Calculations on ordered Hg$_{0.5}$Zn$_{0.5}$Se$_{0.5}$Te$_{0.5}$ (space group Pmm2, No. 25) with Stillinger-Weber (force field) yield a conventional cell volume of 112.0 Å³ and a number of atoms in the cell of 4.

Calculations on InB$_{3}$P$_{4}$ (space group Cm, No. 8) with GGA-PBEsol yield a conventional cell volume of 290.2 Å³, a number of atoms in the cell of 16 and a volume per atom of 18.13 Å³.

With PET-OMAD-S (machine-learned potential), we obtain for ordered Hf$_{0.75}$Zr$_{0.25}$O$_{2}$ (space group Amm2, No. 38) a conventional cell volume (24 atoms) of 262.1 Å³.

With r²SCAN, we obtain for MgBaNH (space group R$\bar{3}$m, No. 166) a conventional cell volume (hexagonal axes, 24 atoms) of 406.8 Å³.

With MACE-MPA-0 (machine-learned potential), we obtain for InB$_{2}$P$_{3}$ (space group Imm2, No. 44) a conventional cell volume of 183.6 Å³, a number of atoms in the cell of 12 and a volume per atom of 15.30 Å³.

Calculations on clinopyroxene CaZnGe2O6 (space group C2/c) with r²SCAN yield a conventional cell volume of 477.6 Å³ and a number of atoms in the cell of 40.

Calculations on CaCdF$_{4}$ (space group Cmmm, No. 65) with GGA-PBEsol yield a conventional cell volume of 185.3 Å³ and a number of formula units Z of 2.

With PET-OMat-S (machine-learned potential), we obtain for SnGe$_{11}$ (space group C222, No. 21) a conventional cell volume (24 atoms) of 599.5 Å³.

Calculations on AlGaScN$_{3}$ (space group I4mm, No. 107) with GGA-PBE yield a conventional cell volume of 120.7 Å³, a number of formula units Z of 2 and a volume per atom of 10.06 Å³.

With rev-vdW-DF2, we obtain for Sr2CuO2Cl2 (space group I4/mmm) a conventional cell volume of 245.8 Å³, a number of atoms in the cell of 14 and a volume per atom of 17.56 Å³.

With GGA-PBE, we obtain for VAg$_{3}$O$_{4}$ (space group C2/c, No. 15) a conventional cell volume (32 atoms) of 478.6 Å³.

With HSE12s, we obtain for InPd$_{2}$Zr (space group P4/mmm, No. 123) a conventional cell volume (Z = 1) of 73.53 Å³ and a volume per atom of 18.38 Å³.

Calculations on ordered SrTa$_{0.5}$Nb$_{0.5}$NO$_{2}$ (space group P4cc, No. 103) with GGA-PBEsol yield a conventional cell volume of 260.7 Å³ and a number of atoms in the cell of 20.

Calculations on SrCo2In9 (space group P6/mmm) with GGA-PBEsol yield a conventional cell volume (12 atoms) of 271.6 Å³.

With r²SCAN, we obtain for Li$_{8}$Cr (space group I4/mmm, No. 139) a conventional cell volume of 356.5 Å³, a number of atoms in the cell of 18 and a volume per atom of 19.80 Å³.

Calculations on Rb$_{2}$SeS$_{2}$ (space group Cmc2$_{1}$, No. 36) with r2SCAN+rVV10 yield a conventional cell volume of 603.2 Å³ and a number of atoms in the cell of 20.